Simulation summary

Formula & Space group & Functional & Result \\
\hline
NaCl-type SeSr & - & RPBE & conventional cell volume 260.0 Å³; number of atoms in the cell 8 \\
tetragonal BeCu$_{2}$GeTe$_{4}$ & I$\bar{4}$ & OFR2 & cell volume (16 atoms) 400.6 Å³ \\
LiZnPS4 & I-4 & r2SCAN meta-GGA & unit cell volume 282.2 Å³; number of formula units Z 2 \\
orthorhombic Cu$_{2}$HgS$_{2}$SnTe$_{2}$ & Fmm2 & HSE06 hybrid DFT & cell volume V (32 atoms) 828.0 Å³; volume per atom 25.87 Å³ \\